First-principles data

crystal, space group, system, theory, longest Se bond length in the first coordination shell [Å]
Ge₂BiSbSe₅, "Cm, no. 8", uniaxial [100] strain of -1%, r²SCAN, 3.475